First-principles data

A neutral Sr-on-La antisite (Sr(La)) in strontium lanthanum copper arsenide SrLaCu2As2 in P-3m1, trigonal (24 atoms per supercell) was studied in HSE06, where its density of states within about 0.4 eV of the Fermi level equals 0.267 states/eV per atom. Within HISS, Mo2C in Pbcn (+0.5% biaxial strain in the (100) plane) is found to have a density of states within about 0.4 eV of the Fermi level of 0.394 states/eV per atom, an energy relative to the unstrained cell of 1.009 meV/atom and a mean in-plane stress, positive in tension of 2.703 GPa. Within rev-vdW-DF2, Nb2WReS8 in Pmm2 (Pmm2 order with 0% unlike pairs) is found to have a density of states within about 0.4 eV of the Fermi level of 0.471 states/eV per atom. Within OFR2, Y2CoNiB2N2 in P-4m2, tetragonal is found to have a density of states within about 0.4 eV of the Fermi level of 0.323 states/eV per atom. Within HSE06, B1 indium monophosphide is found to have a density of states within about 0.4 eV of the Fermi level of 0.355 states/eV per atom. Within GGA-PBEsol, a Hf substitutional on Ti (Hf(Ti)) in Ti-Ta compound TiTa4 in R-3m, rhombohedral (substituted fraction x = 1/7) is found to have a density of states within about 0.4 eV of the Fermi level of 1.471 states/eV per atom. A Sb substitutional on Sn (Sb(Sn)) in A15 V3Sn (substituted fraction x = 1/8) was studied in TM, where its density of states within about 0.4 eV of the Fermi level equals 1.286 states/eV per atom. Hf2CrIr in P4/mmm was studied in WC, where its density of states within about 0.4 eV of the Fermi level equals 0.793 states/eV per atom, its spin polarisation near the Fermi level equals -38.35 % and its largest spin moment on one atom equals 1.135 μB. TaMoRu2Si2 in Pmm2 (2 + 2 superlattice) was studied in r²SCAN, where its density of states within about 0.4 eV of the Fermi level equals 0.462 states/eV per atom. In the lab, CrPt3 (Pm-3m) shows an ordered moment of 2.22 μB (for Cr, 300 K, ordered alloy). Within HSE06, L12 CrPt3 in Pm-3m, cubic is found to have a density of states within about 0.4 eV of the Fermi level of 0.908 states/eV per atom, a spin polarisation near the Fermi level of 42.08 % and a largest spin moment on one atom of 3.396 μB. Within r²SCAN, Ti4Ru2NiAl9 in P4mm (+1% uniaxial strain along [001]) is found to have a density of states within about 0.4 eV of the Fermi level of 0.641 states/eV per atom, an energy relative to the unstrained cell of 0.382 meV/atom and a uniaxial stress, positive in tension of 1.117 GPa. Within GGA-PBEsol, Fe5Co6Ga in Immm is found to have a density of states within about 0.4 eV of the Fermi level of 0.772 states/eV per atom, a spin polarisation near the Fermi level of -54.83 % and a largest spin moment on one atom of 2.779 μB. Within r²SCAN, the Pt-Sn compound Pt5Sn2 in P4/mmm, tetragonal is found to have a density of states within about 0.4 eV of the Fermi level of 0.253 states/eV per atom. Within r²SCAN, Cu substituting for Pd (site 2 of 3) in Zr3Pd4 in R-3 (1 in 16) is found to have a density of states within about 0.4 eV of the Fermi level of 0.699 states/eV per atom. Nb4Mn4Ni4Tl3Ga in P-43m, cubic was studied in HISS (remark: not the ground state), where its density of states within about 0.4 eV of the Fermi level equals 0.499 states/eV per atom, its spin polarisation near the Fermi level equals -59.96 % and its largest spin moment on one atom equals 4.274 μB. Within LDA, the palladium zinc oxide PdZnO2 in R-3m, rhombohedral is found to have a density of states within about 0.4 eV of the Fermi level of 0.629 states/eV per atom.